DFT results

MACE-MPA-0 (machine-learned potential) gives Ti5TaO10 in Amm2 a cell volume V (Z = 2) of 378.5 Å³. HSE06 predicts that trigonal Sc<sub>3</sub>Zn<sub>2</sub>Ge in P-3m1, No. 164 has a cell volume V (Z = 1) of 111.4 Å³. r2SCAN gives tetragonal Pt<sub>2</sub>GaO<sub>6</sub> in P4<sub>2</sub>/mnm, No. 136 a cell volume V (18 atoms) of 189.4 Å³. PBEsol predicts that tetragonal Ti<sub>2</sub>Nb<sub>3</sub>N<sub>5</sub> in I4/mmm, No. 139 has a cell volume V of 201.1 Å³, a number of formula units Z of 2 and a volume per atom of 10.06 Å³. PBEsol predicts that Sn3GeO8 in P2 has a cell volume V (12 atoms) of 135.1 Å³. PET-OMat-S (machine-learned potential) gives rhombohedral HgMn<sub>3</sub>S<sub>2</sub>Te<sub>2</sub> in R3m, No. 160 (remark: not the ground state) a cell volume V (hexagonal axes) of 666.1 Å³ and a number of formula units Z of 3. PBEsol predicts that B2 cobalt aluminide has a cell volume V (Z = 1) of 22.49 Å³. PET-MAD-S 1.6 (machine-learned potential) predicts that orthorhombic magnesium metasilicate perovskite has a cell volume V (Z = 4) of 162.5 Å³ and a volume per atom of 8.125 Å³. r2SCAN gives B11 TiAu a cell volume V (4 atoms) of 67.32 Å³. r2SCAN predicts that rhombohedral Ba<sub>2</sub>SrNb<sub>2</sub>O<sub>8</sub> in R-3m, No. 166 has a cell volume V (hexagonal axes) of 662.6 Å³ and a number of formula units Z of 3. PBE predicts that tetragonal strontium titanate has a cell volume V (Z = 4) of 244.5 Å³. MACE-MPA-0 (machine-learned potential) gives hexagonal TiNi<sub>3</sub>Si<sub>2</sub> in P-6m2, No. 187 a cell volume V of 72.30 Å³ and a number of atoms in the cell of 6. r2SCAN+rVV10 gives tetragonal Ta<sub>2</sub>MoO<sub>6</sub> in P4<sub>2</sub>/mnm, No. 136 a cell volume V of 207.0 Å³ and a number of atoms in the cell of 18. r2SCAN predicts that monoclinic NaHfZrN<sub>3</sub> in C2/m, No. 12 has a cell volume V (24 atoms) of 292.8 Å³ and a volume per atom of 12.20 Å³. PBEsol predicts that orthorhombic In<sub>3</sub>Ga<sub>2</sub>AlSb<sub>6</sub> in C222, No. 21 has a cell volume V (Z = 2) of 758.3 Å³. PET-OMat-S (machine-learned potential) predicts that orthorhombic CaZnSn<sub>4</sub> in Immm, No. 71 has a cell volume V of 321.3 Å³ and a number of formula units Z of 2. PBE predicts that tetragonal LaAl<sub>3</sub>B in I4mm, No. 107 has a cell volume V of 175.9 Å³ and a number of formula units Z of 2. r2SCAN gives tetragonal LaRuGe in P4/nmm, No. 129 a cell volume V of 133.2 Å³, a number of atoms in the cell of 6 and a volume per atom of 22.20 Å³. PET-OMat-S (machine-learned potential) predicts that tetragonal Pb<sub>4</sub>CdS<sub>3</sub>Se<sub>2</sub> in I4/mmm, No. 139 has a cell volume V (20 atoms) of 548.7 Å³ and a volume per atom of 27.44 Å³. LDA predicts that orthorhombic LuAcO<sub>3</sub> in Imma, No. 74 has a cell volume V of 292.6 Å³ and a number of formula units Z of 4. PBEsol gives cubic Li<sub>3</sub>Cd in Fm-3m, No. 225 a cell volume V of 285.0 Å³, a number of atoms in the cell of 16 and a volume per atom of 17.81 Å³. r2SCAN gives trigonal Sc<sub>3</sub>InO<sub>6</sub> in P-3m1, No. 164 a cell volume V (10 atoms) of 125.2 Å³ and a volume per atom of 12.52 Å³. PBEsol gives trigonal Rb<sub>2</sub>NaRhI<sub>6</sub> in P-3m1, No. 164 a cell volume V of 406.0 Å³ and a number of formula units Z of 1. MACE-MPA-0 (machine-learned potential) gives Cd2SnCuO4 in P4mm (remark: doubtful: it relaxed to a cell whose proportions differ from the given one's by over 8%) a cell volume V (Z = 1) of 111.0 Å³ and a volume per atom of 13.87 Å³. revTPSS gives Ir4N in Pm-3m a cell volume V (Z = 1) of 65.61 Å³ and a volume per atom of 13.12 Å³. PBEsol predicts that trigonal Ba<sub>3</sub>Al<sub>2</sub>SnO<sub>9</sub> in P-3m1, No. 164 has a cell volume V (15 atoms) of 188.1 Å³. r2SCAN predicts that rhombohedral antimony nitride in R3m, No. 160 has a cell volume V (hexagonal axes) of 117.5 Å³ and a number of formula units Z of 3. r2SCAN+rVV10 gives orthorhombic MnCuZnP<sub>2</sub> in Pnma, No. 62 a cell volume V (20 atoms) of 309.4 Å³ and a volume per atom of 15.47 Å³. PBE predicts that trigonal CTi<sub>3</sub>O<sub>8</sub> in P3m1, No. 156 has a cell volume V of 242.3 Å³ and a number of formula units Z of 1. PBEsol predicts that monoclinic WO3 in P21/c has a cell volume V (32 atoms) of 438.0 Å³. LDA gives monoclinic SnGe<sub>2</sub>Te<sub>3</sub> in Cm, No. 8 a cell volume V of 331.8 Å³ and a number of atoms in the cell of 12. PET-MAD-S 1.6 (machine-learned potential) predicts that hexagonal TaNbC<sub>2</sub> in P-6m2, No. 187 has a cell volume V of 52.35 Å³ and a number of formula units Z of 1.